{"compound": "Ta12MoO33", "space_group": "C2", "system": "neutral Mo vacancy, Mo-rich", "method": "r2SCAN meta-GGA", "change in total magnetic moment [μ_B]": 0.0}
{"compound": "SnInAg2Te4", "space_group": "#121", "system": "119Sn Mössbauer spectrum", "method": "r2SCAN+rVV10", "isomeric shift of Sn referred to CaSnO3 or SnO2 [mm/s]": 2.93, "quadrupolar splitting for Sn [mm/s]": -0.14, "Vzz at the Sn nucleus [×10²¹ V/m²]": 1.63, "tin electric field gradient (EFG) asymmetry parameter": 0.00}
{"compound": "Pt3Hf7", "space_group": "#186", "method": "r2SCAN meta-GGA", "partial DOS of Hf 5d states at EF per eV and Hf atom": 0.99, "partial DOS of Pt 5d states at EF per eV and Pt atom": 0.17}
{"compound": "Mg5SrP4(0001) surface", "space_group": "#164", "system": "terminated by a half layer of Mg, with P beneath, from the bulk band edges", "method": "r2SCAN meta-GGA", "surface ionization potential (IP) [eV]": 3.94}
{"compound": "Ag3Au2Zn2", "space_group": "Immm", "method": "r2SCAN meta-GGA", "reflectance (λ = 450 nm) [%]": 62, "reflectance (λ = 550 nm) [%]": 80, "reflectance (λ = 633 nm) [%]": 79, "reflectance (λ = 650 nm) [%]": 81}
{"compound": "Y3Ag3TeS8", "space_group": "R-3m", "method": "r2SCAN meta-GGA", "electron effective mass in the ab plane [mₑ]": 0.38, "me*[001] [mₑ]": 0.80}
{"compound": "CuCo3Sb12", "space_group": "#148", "method": "r2SCAN meta-GGA", "Vzz at the Co nucleus [×10²¹ V/m²]": -2.12, "cobalt electric field gradient (EFG) asymmetry parameter": 0.68, "magnitude of the Co quadrupole coupling constant [MHz]": 21.6, "Co NQR frequency ν_NQR (highest line) [MHz]": 4.39, "Vzz at the Cu nucleus [×10²¹ V/m²]": -0.56, "copper electric field gradient (EFG) asymmetry parameter": 0.00}
{"compound": "PtRbCsH2", "space_group": "#160", "method": "MACE-MPA-0+D3(BJ) (machine-learned potential)", "lowest optical-branch frequency at the BZ center (negative for an imaginary mode) [cm⁻¹]": 54.13}
{"compound": "Sc2Mg5Zn", "space_group": "Amm2", "method": "r2SCAN meta-GGA", "electron occupation of the 3d subshell per scandium atom": 2.3, "mean energy of the filled scandium 3d states measured from the Fermi level [eV]": -1.02, "electron occupation of the 3d subshell per zinc atom": 10, "mean energy of the filled zinc 3d states measured from the Fermi level [eV]": -7.03}
{"compound": "Na3InP2O8", "space_group": "#12", "method": "r2SCAN meta-GGA", "elastic stiffness constant C44 [GPa]": 32.1, "elastic stiffness constant C55 [GPa]": 48.5, "elastic stiffness constant C66 [GPa]": 38.7, "elastic stiffness constant C15 [GPa]": 5.4, "elastic stiffness constant C25 [GPa]": 9.8, "elastic stiffness constant C35 [GPa]": 6.2}
{"compound": "C10H9ClN4S", "space_group": "#2", "method": "r2SCAN+rVV10", "incompressibility [GPa]": 11}
{"compound": "IrNiSr2O6", "space_group": "#12", "method": "r2SCAN+U", "formation energy per atom [eV atom⁻¹]": -2.01}
{"compound": "PdIrSb6", "space_group": "#12", "method": "r2SCAN+rVV10", "maximum ρλ over the transport axes [×10⁻¹⁶ Ω m²]": 42.5}
{"compound": "La6N5S", "space_group": "C2/m", "method": "r2SCAN meta-GGA", "Im ε_inter at ħω = 3 eV": 3.6, "Im ε_inter at ħω = 5 eV": 6.9}
{"compound": "PdNi5", "space_group": "#123", "method": "EAM (force field)", "single-crystal elastic constant C44 [GPa]": 96.57, "ν (Hill average)": 0.316, "polycrystalline longitudinal sound velocity [km s⁻¹]": 5.156, "speed of sound (shear waves, polycrystal) [km s⁻¹]": 2.674, "θD from elastic constants [K]": 393.1}
{"compound": "C9H11N3O2", "space_group": "#9", "method": "r2SCAN+rVV10", "electron occupation of the 2p subshell per carbon atom": 2.7, "centroid of the occupied C 2p PDOS (E_VBM = 0) [eV]": -5.07, "electron occupation of the 1s subshell per hydrogen atom": 0.6, "centroid of the occupied H 1s PDOS (E_VBM = 0) [eV]": -6.10, "electron occupation of the 2p subshell per oxygen atom": 4.4, "centroid of the occupied O 2p PDOS (E_VBM = 0) [eV]": -5.12}
{"compound": "AlMgSc", "space_group": "#194", "method": "r2SCAN meta-GGA", "Sc–Al nearest-neighbor distance [angstrom]": 2.80, "Mg–Mg nearest-neighbor distance [angstrom]": 2.95}
{"compound": "SrCuScTe2S", "space_group": "Cmcm", "method": "r2SCAN meta-GGA", "volume [Å3/atom]": 24.9}
{"compound": "Ga3Ni12Fe", "space_group": "#123", "method": "r2SCAN meta-GGA", "partial DOS of Fe 3d states at EF per eV and Fe atom": 0.22, "partial DOS of Ni 3d states at EF per eV and Ni atom": 0.51, "partial DOS of Ga 4s states at EF per eV and Ga atom": 0.088, "partial DOS of Ga 4p states at EF per eV and Ga atom": 0.15}
{"compound": "NaK3Te2", "space_group": "#72", "method": "r2SCAN+rVV10", "Na–Te nearest-neighbor distance [angstrom]": 3.18, "K–Te nearest-neighbor distance [angstrom]": 3.38}
{"compound": "BaSc2Te4", "space_group": "Pnma", "system": "Zr on Sc's site, site 4c at 0.08 0.25 0.9", "method": "HSE06 hybrid DFT", "(+1/0) CTL above the VBM [eV]": 0.87, "(+1/0) CTL below the CBM [eV]": 0.17}
{"compound": "PaHI2", "space_group": "R3m", "method": "HSE06 hybrid DFT", "calculated band gap [eV]": 0.35}
{"compound": "CsRbCeBr6", "space_group": "P-31c", "method": "r2SCAN+rVV10", "magnitude of the Rb quadrupole coupling constant [MHz]": 5.96, "Rb NQR frequency ν_NQR (highest line) [MHz]": 2.98, "Vzz at the Ce nucleus [×10²¹ V/m²]": 1.27, "cerium electric field gradient (EFG) asymmetry parameter": 0.00, "Vzz at the Br nucleus [×10²¹ V/m²]": 8.71, "bromine electric field gradient (EFG) asymmetry parameter": 0.16}
{"compound": "CrAsTe", "space_group": "#29", "method": "r2SCAN meta-GGA", "spontaneous magnetization [T]": 0.53}
{"compound": "crystalline Mo3Ni on a ZrO2 substrate", "method": "r2SCAN with HSE06 band edges", "remark": "a learned potential made the glass; doubtful", "barrier height ΦBp [eV]": 3.911}
{"compound": "NiAl (110)/LiCl (110) (rock salt structure) stack", "method": "r2SCAN+rVV10", "remark": "this method failed a lab check: a work of adhesion's change between two substrates", "interface separation energy [J/m²]": 0.39, "work of adhesion (capped at twice the metal surface energy) [J/m²]": 0.39, "angle of contact [deg]": 144}
{"compound": "RhAgLiF6", "space_group": "#163", "method": "r2SCAN meta-GGA", "Vzz at the Li nucleus [×10²¹ V/m²]": -0.02, "Vzz at the Ag nucleus [×10²¹ V/m²]": -0.13, "silver electric field gradient (EFG) asymmetry parameter": 0.00, "Vzz at the Rh nucleus [×10²¹ V/m²]": -7.29, "rhodium electric field gradient (EFG) asymmetry parameter": 0.00, "Vzz at the F nucleus [×10²¹ V/m²]": 15.3}
{"compound": "Sn2Pt2NbY", "space_group": "#31", "system": "electrons in the conduction band", "method": "r2SCAN + SOC", "remark": "The undoped crystal's own electrons and holes change the coefficient by 10 μV/K or more up to 10¹⁸ per cm³ at 600 K and up to 10¹⁹ at 900 K, and the second set's often at heavier doping and lower temperature too. Those values hang on the gap, and on giving electrons and holes the same relaxation time. HSE06 gives these bands a gap of 0.93 eV", "maximum power factor per unit relaxation time (PF/τ) at 300 K [×10¹⁰ W/(m K² s)]": 7.9, "maximum power factor per unit relaxation time (PF/τ) at 600 K [×10¹⁰ W/(m K² s)]": 20, "maximum power factor per unit relaxation time (PF/τ) at 900 K [×10¹⁰ W/(m K² s)]": 32}
{"compound": "Cs5S2F", "space_group": "#15", "method": "r2SCAN+rVV10", "pressure coefficient of the band gap dE_g/dP [meV/GPa]": 362, "calculated band gap volume deformation potential [eV]": -5.51, "calculated hydrostatic deformation potential of the lowest direct gap (dE/d ln V) [eV]": -5.51, "bulk modulus (K) [GPa]": 15.2}
{"compound": "C20H8F6O6", "space_group": "#2", "method": "r2SCAN+rVV10 shifted to the HSE06 gap", "lowest photon energy with direct absorption coefficient α_dir ≥ 1 μm⁻¹ [eV]": 4.82, "calculated E_onset − Eg [eV]": 0.14, "lowest photon energy with direct absorption coefficient α_dir ≥ 10 μm⁻¹ [eV]": 4.99, "direct-transition absorption coefficient α(589 nm) [per μm]": 0.00, "limiting efficiency of a 0.5-micrometre-thick solar cell based on the direct absorption spectrum [%]": 0.0}
{"compound": "C4H16Cl2CuN4O8", "space_group": "P-1", "method": "r2SCAN+rVV10", "elastic stiffness constant C11 [GPa]": 30.0, "elastic stiffness constant C12 [GPa]": 13.2, "elastic stiffness constant C13 [GPa]": 12.8, "elastic stiffness constant C22 [GPa]": 29.8, "elastic stiffness constant C23 [GPa]": 12.7, "elastic stiffness constant C33 [GPa]": 25.4}
{"compound": "Rh6LaGeAs3", "space_group": "#187", "method": "r2SCAN meta-GGA", "real permittivity ε′ at 633 nm": 8.3, "optical dielectric constant (imaginary part, 633 nm)": 24}